crystal & space group & case & functional & remark & result & measured \\
\hline
cubic RuAl(100) grown on trigonal SrZn$_2$P$_2$(0001), lattice match 2 & - & - & r2SCAN+rVV10 & this method failed a lab check: work of separation & work of separation (WoS) 3.71 J/m2 & - \\
Y(0001)–1L h-BN interface & - & - & r2SCAN+rVV10 with HSE06 band edges & - & electron barrier height 1.449 eV; hole barrier height 4.172 eV & - \\
Lu2N & R-3m & - & PET-OMat-S (machine-learned potential) & - & lowest q = 0 optical phonon frequency ν$_{opt}$ (minus sign if imaginary) 95.20 cm-1 & - \\
orthorhombic CuLaBaSe$_2$S & Cmcm & - & r2SCAN+rVV10 & - & electron occupation of the 5p subshell per barium atom 6.0; barium 5p band centre (filled states only, valence band top at zero) -12.75 eV; electron occupation of the 5d subshell per lanthanum atom 1.9; electron occupation of the 4f subshell per lanthanum atom 0.2; lanthanum 4f band centre (filled states only, valence band top at zero) -1.40 eV; electron occupation of the 3d subshell per copper atom 9.8 & - \\
SrPbHf2O6 & Imm2 & -0.75% biaxial strain in the (100) plane & MACE-MPA-0 (machine-learned potential) & - & V/N 14.0 Å³/atom & - \\
Au2O2(SO4) & Pc & - & r2SCAN meta-GGA & - & elastic tensor component C$_{44}$ 24.4 GPa; elastic tensor component C$_{55}$ 24.5 GPa; elastic tensor component C$_{66}$ 60.5 GPa; elastic tensor component C$_{15}$ 27.2 GPa; elastic tensor component C$_{25}$ 15.1 GPa; elastic tensor component C$_{35}$ 6.4 GPa & - \\
triclinic CuAg$_2$TlF$_6$ & P$\bar{1}$ & - & r2SCAN+U & - & energy above hull (E$_{hull}$) 30 meV per atom; ρ 6.84 g cm⁻³; SOC-corrected formation energy -1.611 eV atom⁻¹ & - \\
D019 Al$_3$Y & - & - & r2SCAN meta-GGA & - & average atomic basin volume of yttrium from Bader analysis 16.6 Å^3; average atomic basin volume of aluminum from Bader analysis 20.7 Å^3 & - \\
UPb3 & Pm-3m & - & r2SCAN meta-GGA & - & largest sphere-integrated spin magnetisation 2.77 μ_B & ordered moment 1.7 μB (AuCu3 type, for U, neutron diffraction or Mössbauer) \\
orthorhombic Sr$_3$As$_4$(110)/cubic ZnS(100) heterointerface & - & - & r2SCAN+rVV10 with HSE06 band edges & - & band offset VBM(film) − VBM(substrate) 1.02 eV; band offset CBM(film) − CBM(substrate) -1.26 eV & - \\
rhombohedral ordered In$_{0.4}$Al$_{0.6}$As$_{0.4}$Sb$_{0.6}$ & R3m & - & HSE06 hybrid DFT & - & E$_{form}$ -0.33 eV atom⁻¹ & - \\
rhombohedral CoNb$_3$Zr & R3m & - & DFT (PBEsol) & - & E$_{form}$ 0.07 eV atom⁻¹ & - \\